First-principles data

hexagonal CuPd (P6̄m2); CHGNet 0.3.0 (machine-learned potential); cell volume (2 atoms): 27.58 Å³
tetragonal Tl₁₀Cd₂Cs₃ (I4mm); DFT (r2SCAN); unit cell volume: 1080 Å³; number of formula units Z: 2; volume per atom: 35.99 Å³
VFe2Pd6 (Fmmm); DFT (r2SCAN) (remark: doubtful); volume of the conventional unit cell: 513.4 Å³; number of atoms in the cell: 36
Er-211 (CuEr₂BaO₅); hybrid DFT (HSE06); unit cell volume (Z = 4): 479.5 Å³
GaAl3SbAs3 (P3m1); PET-OMAD-S (machine-learned potential); cell volume: 194.7 Å³; number of formula units Z: 1
monoclinic ZrMg₂Te₄ (P2/m); r2SCAN+rVV10; unit cell volume (Z = 1): 200.8 Å³; volume per atom: 28.69 Å³
orthorhombic TiGeSi (Fdd2); DFT (r2SCAN); unit cell volume (Z = 8): 357.2 Å³
tetragonal AlPt₅P (P4/mmm); DFT (r2SCAN); unit-cell volume (Z = 1): 104.6 Å³; volume per atom: 14.95 Å³
tetragonal BiIn₇Rb₂ (P4̄m2); DFT (r2SCAN); cell volume (10 atoms): 323.4 Å³
orthorhombic SnHgAg₂S₂Te₂ (Fmm2); DFT-PBEsol; unit cell volume: 901.3 Å³; number of atoms in the cell: 32; volume per atom: 28.16 Å³
orthorhombic Pd₃Ti₂ (Cmcm); MEAM (force field); cell volume V (Z = 4): 305.9 Å³
orthorhombic GaCaSi (Imma); DFT-PBEsol; volume of the unit cell: 224.3 Å³; number of atoms in the cell: 12; volume per atom: 18.69 Å³